First-principles data

| formula | symmetry | functional | conduction-band density-of-states effective mass [m_0] | conduction band effective density of states Nc at 300 K [cm^-3] | CB1–CB2 separation [eV] | hole eff. mass [m_0] | effective hole mass for density of states calculations [m_0] | effective valence band density of states (300 K) [cm^-3] |
|---|---|---|---|---|---|---|---|---|
| C9H9N3O6RbS2V | P-1, #2 | r2SCAN+rVV10 | 13 | 1.2e+21 | 0.00 | 7.6 | 7.6 | 5.3e+20 |
| BKNaP2Rb | C2/m, #12 | r2SCAN+rVV10 | 3.3 | 1.5e+20 | 0.35 | 2.1 | 2.6 | 1e+20 |
| Sc3Cu3Sb4 | I-43d | r²SCAN | 0.56 | 1.1e+19 | 0.00 | 1.1 | 4.9 | 2.7e+20 |
| PbRb2Te6Th2 | C2/m, #12 | r2SCAN+rVV10 | 1.8 | 5.9e+19 | 0.05 | 1.5 | 2.6 | 1.1e+20 |
| C22H28N2O6 | P-1, #2 | r2SCAN+rVV10 | 9.4 | 7.2e+20 | 1.48 | 18 | 9.8 | 7.7e+20 |
| RbNa2AcCl6 | R3 | r2SCAN+rVV10 | 0.46 | 7.9e+18 | 0.59 | 12 | 17 | 1.7e+21 |
| Br2CY2 | P-3m1, #164 | r2SCAN+rVV10 | 1.6 | 5.2e+19 | 3.23 | 2.1 | 5.6 | 3.3e+20 |
| Ba2CCl2N2 | C2/m, #12 | r2SCAN+rVV10 | 0.67 | 1.4e+19 | 0.53 | 9.4 | 18 | 2e+21 |